{"compound": "MnF2", "space_group": "Pca21", "method": "a switching path (energies and Berry phases in r2SCAN+U)", "intrinsic coercive field [MV/cm]": 7.6}